DFT results

Q: What does r2SCAN with HSE06 band edges give for interstitial Sc (Sc_i) in cubic YSc3O6 [#206] (remark: further charges may be stable)?
A: The emission width at 300 K (hole capture at charge +2) is 0.57 eV.

Q: What does r²SCAN give for orthorhombic TiSi2 [#62]?
A: The elastic constant (C44) is 137 GPa, the elastic constant (C55) is 60.4 GPa and the elastic constant (C66) is 132 GPa.

Q: What does GGA-PBEsol give for cubic NaSrHgBi [#216]?
A: The volume is 30 Å³/atom.

Task: estimate the r²SCAN result for monoclinic Ba2CdNpO6 [#14].
Answer: energy above hull 0.0 meV/atom, cohesive energy 5.54 eV/atom, density 7.53 g/cm³ and formation energy with spin-orbit coupling -2.918 eV/atom

Task: estimate the r2SCAN with HSE06 band edges result for O vacancy in rock-salt BaO [Fm-3m] (remark: further charges may be stable).
Answer: transition level above valence band (+2/+1) 2.30 eV and transition level below conduction band (+2/+1) 1.02 eV

Q: What does r²SCAN give for Sr2IrInN [P4/mmm]?
A: The mean Bader basin volume (Sr) is 19.1 Å³, the mean Bader basin volume (Ir) is 29.0 Å³, the mean Bader basin volume (In) is 37.2 Å³ and the mean Bader basin volume (N) is 12.9 Å³.

Q: What does r²SCAN give for L12 ZrAl3 [#221]?
A: The wavelength (dip in reflectance) is 560 nm and the reflectance (dip in reflectance) is 44 %.

Q: What does r2SCAN+rVV10 give for trigonal CsNaSeCl6 [#149]?
A: The energy above hull is 83 meV/atom, the cohesive energy is 2.65 eV/atom and the density is 2.49 g/cm³.

Q: What does r2SCAN+rVV10 give for orthorhombic YBiPdSe3 [#63]?
A: The mean Bader basin volume (Y) is 14.7 Å³, the mean Bader basin volume (Bi) is 25.8 Å³, the mean Bader basin volume (Pd) is 18.3 Å³ and the mean Bader basin volume (Se) is 29.2 Å³.

Task: estimate the r²SCAN result for SmCoSi2 [Cmcm] (remark: 4f levels left out).
Answer: calculated band gap 0.0 eV

Q: What does r²SCAN give for tetragonal Ba3Sc2O5Se [#123]?
A: The bulk modulus is 85 GPa.

Task: estimate the r²SCAN result for tetragonal WIr4 [#87] (on the lattice of WAu4).
Answer: mean distance to the nearest neighbour 2.812 Å and mean distance from the Ir site to its 12 nearest neighbours 2.893 Å

Task: estimate the r2SCAN+rVV10 shifted to the HSE06 gap result for ZrRuI6 [P31m].
Answer: calculated onset above band gap 0.30 eV, onset of direct absorption at 10 per μm 2.70 eV, direct absorption at 589 nm 0.00 per μm and efficiency of an ideal solar cell 0.5 μm thick by direct absorption 9.5 %

Task: estimate the r2SCAN with HSE06 band edges result for a N atom occupying a Se lattice site (NSe) in monoclinic Ag2Al2Se3S [#5] (site 4c at 0.25 0.73 0.72, in the growth that favours it most) (remark: further charges may be stable).
Answer: formation energy with Fermi level in mid gap 2.13 eV

Task: estimate the GGA-PBEsol result for monoclinic Se [#5] (remark: doubtful).
Answer: mean Grüneisen parameter at 300 K 1.075
Experimentally, Se (phase not stated) has a Grüneisen parameter of 1.59 (thermodynamic).

Q: What does r²SCAN give for tetragonal LaCo2BP [#107]?
A: The reflectance (450 nm) is 38 %, the reflectance (550 nm) is 49 %, the reflectance (633 nm) is 54 % and the reflectance (650 nm) is 54 %.

Q: What does GGA-PBEsol give for trigonal La3YS6 [#156] (remark: without LO-TO splitting)?
A: The highest zone-center phonon is 294 cm-1.

Q: What does HSE06 with spin–orbit coupling give for tetragonal AgInGeTe4 [#82]?
A: The undoped conductivity over relaxation time (600 K) is 8.9e-05 ×10¹⁸ per Ω m s and the undoped conductivity over relaxation time (900 K) is 0.0067 ×10¹⁸ per Ω m s.

Task: estimate the r²SCAN result for 66.7SiO2–18Sc2O3–15.3La2O3 glass (mol%) (remark: a learned potential made the glass).
Answer: formation energy -3.319 eV/atom

Q: What does HSE give for Hf3ZrIn2 [P-3m1]?
A: The volume is 22 Å³/atom.

Task: estimate the HSE result for Rh on Ge's site in amorphous GeO2 (mean over sites) (remark: this method missed its lab check; a learned potential made the glass).
Answer: vertical level above valence band (charge -1 to 0) 2.15 eV, vertical level below conduction band (charge -1 to 0) 3.08 eV, vertical level above valence band (charge -2 to -1) 3.64 eV and vertical level below conduction band (charge -2 to -1) 1.58 eV

Q: What does PBEsol+DMFT give for trigonal Ru5Ni2Si4 [#156]?
A: The largest lasting moment of a d shell in the paramagnet is 0.367 μB, the largest instantaneous moment of a d shell is 1.604 μB and the mass enhancement of the quasiparticles is 1.323.

Q: What does HSE06+D3 give for trigonal In5Ga3Se7S [#156] (at 2 GPa)?
A: The calculated band gap is 1.3 eV.

Q: What does r2SCAN+rVV10 shifted to the HSE06 gap give for tetragonal CsKCaCl4 [#107]?
A: The refractive index at 589 nm (across c) is 1.61 and the refractive index at 589 nm (along c) is 1.62.

Task: estimate the r2SCAN+rVV10 with HSE06 band edges result for Pm-3m LaB6(111) on R-3 NaBiO3(0001) (remark: this method failed a lab check: a barrier's change between two metals on one substrate).
Answer: electron barrier -0.826 eV and hole barrier 3.46 eV

Q: What does r2SCAN+U+rVV10 give for monoclinic Mn(NH3)2I2 [#12]?
A: The mean Bader basin volume (Mn) is 12.7 Å³, the mean Bader basin volume (N) is 16.3 Å³, the mean Bader basin volume (H) is 4.1 Å³ and the mean Bader basin volume (I) is 48.1 Å³.

Task: estimate the r²SCAN result for tetragonal ScCo4P2 [#136].
Answer: field gradient Vzz (Sc) -2.11 ×10²¹ V/m², field gradient's asymmetry (Sc) 0.70, quadrupole coupling size (Sc) 11.2 MHz, highest NQR line (Sc) 2.28 MHz, field gradient Vzz (Co) 1.75 ×10²¹ V/m² and field gradient's asymmetry (Co) 0.72

Q: What does HSE give for rhombohedral BaSrO2 [#166]?
A: The calculated band gap is 4.0 eV.

Q: What does r2SCAN+rVV10 give for CaGaSb [Cmcm]?
A: The electrons per atom (filled shells, Ga 4s) is 1.2, the band centre from the Fermi level (filled shells, Ga 4s) is -7.03 eV, the electrons per atom (filled shells, Ga 4p) is 2.2, the electrons per atom (filled shells, Sb 5s) is 1.6, the band centre from the Fermi level (filled shells, Sb 5s) is -9.55 eV and the electrons per atom (filled shells, Sb 5p) is 4.3.

Q: What does r²SCAN give for aluminogermanate sodalite Li4Al3Ge3O12I?
A: The strongest Raman line is 521 cm-1, the strongest Raman line percent of area is 53, the strongest Raman line efficiency is 81 ×10⁻⁹ per cm per sr, the total Raman efficiency is 150 ×10⁻⁹ per cm per sr and the mean electronic permittivity is 2.66.

Q: What does r²SCAN give for orthorhombic FrLi2H3 [#63]?
A: The mean Bader charge (Fr) is 0.80 e, the mean Bader charge (Li) is 0.86 e and the mean Bader charge (H) is -0.84 e.

Q: What does TM give for the (11-20) face of rhombohedral Pd3AuSn6 [#166] (8.8 Å film) (remark: doubtful: it includes the strain energy of another functional's geometry)?
A: The surface energy is 0.9 J/m2.